Simulation summary

GaAl3N2Sb2 (P-4m2) by r2SCAN meta-GGA → volume of the unit cell 147.1 Å³, number of formula units Z 1
WNi4Al3 (I4/mmm) by r2SCAN+rVV10 → volume of the unit cell 195.7 Å³, number of atoms in the cell 16
C9H9N3O5 (P21) by r2SCAN+rVV10 → volume of the unit cell 472.7 Å³, number of formula units Z 2, volume per atom 9.090 Å³
CeCoAl (Pnma) by r2SCAN meta-GGA → volume of the unit cell 219.1 Å³, number of atoms in the cell 12, volume per atom 18.26 Å³
B2 TiPd (Pm-3m) by r2SCAN meta-GGA → volume of the unit cell (2 atoms) 31.55 Å³
zincblende CdTe by Stillinger-Weber (force field) → volume of the unit cell 275.4 Å³, number of formula units Z 4
LiGeTe2 (P-1) by r2SCAN+rVV10 → volume of the unit cell 679.0 Å³, number of atoms in the cell 24
(BrCl)(ICl) (Aem2) by r2SCAN+D3 → volume of the unit cell 504.8 Å³, number of atoms in the cell 16